Computed values

Within r²SCAN, GaTi₈N₄ (I4/m) is found to have a volume of the unit cell of 324.7 Å³, a number of atoms in the cell of 26 and a volume per atom of 12.49 Å³.
Within PBEsol, KSc₃VP₄ (P-43m) is found to have a unit cell volume (Z = 1) of 238.6 Å³ and a volume per atom of 26.51 Å³.
Mg₂IrH₃ (I-42m) was studied in PBEsol, where its volume of the conventional unit cell equals 264.2 Å³ and its number of atoms in the cell equals 24.
TaNbO₅ (Pm) was studied in PBEsol, where its volume of the conventional unit cell (7 atoms) equals 96.41 Å³.